DFT results

Compound & Symmetry & System & Theory & Remark & Result \\
\hline
N$_2$H$_8$CrO$_4$ & C2/m & - & r2SCAN+rVV10 shifted to the HSE06 gap & - & direct absorption edge (α = 1 μm⁻¹) 4.54 eV; theoretical absorption onset relative to the band gap 0.18 eV; direct absorption edge (α = 10 μm⁻¹) 4.59 eV; coefficient of direct absorption for 589 nm light 0.00 per μm; ideal solar cell efficiency for a 0.5 μm thick absorber with direct absorption only 0.0 % \\
Pt$_3$BaGe$_2$ & C2/m & - & r2SCAN & - & mean Bader basin volume V$_{Bader}$ of Ba 22.7 Å^3; mean Bader basin volume V$_{Bader}$ of Pt 21.3 Å^3; mean Bader basin volume V$_{Bader}$ of Ge 15.2 Å^3 \\
film of Pm$\bar{3}$m LaZn (110) on Fm$\bar{3}$m CaF$_2$ (110) & - & - & r2SCAN+rVV10 & this method failed a lab check: work of separation & W$_{sep}$ 1.16 J/m2 \\
IrPdTe$_3$ & Cmc2$_1$ & - & r2SCAN & - & theoretical E$_g$^SOC 0.00 eV \\
BiBa$_6$Sb$_2$Br$_3$ & C2/m & - & r2SCAN+rVV10 & - & E$_{form}$ -1.76 eV atom⁻¹ \\
cubic Sr$_2$Si & - & (110) surface plane, top layer Sr$_2$Si, then Sr$_2$Si, from the bulk band edges & r2SCAN & - & CBM depth below vacuum 2.63 eV \\
CrSr$_3$Sb$_2$O$_9$ & P$\bar{3}$m1 & - & r2SCAN+U & - & O 2p orbital occupancy per atom 5.1; O 2p-band center vs. E$_F$ (occupied states) -5.23 eV \\
Sr$_2$BaAs$_2$ & P$\bar{3}$m1 & - & r2SCAN+rVV10 & - & energy offset between the first and second valence bands 0.06 eV \\